hafnium phosphide (HfP) in No. 194 / CHGNet 0.3.0 (machine-learned potential) / cell volume (4 atoms): 72.20 Å³
AgIn5 in Cmmm / DFT (r2SCAN) / cell volume: 290.8 Å³ / number of formula units Z: 2